Computed values

| compound | symmetry | system | method | work of cleavage [meV/Å²] | direction-averaged surface stress (tensile positive) [N/m] |
|---|---|---|---|---|---|
| Mn2PtS6 (20-1) surface | C2/m | outermost layer 3 S, subsurface Mn2Pt | r²SCAN+rVV10 | 20.7 | 0.1 |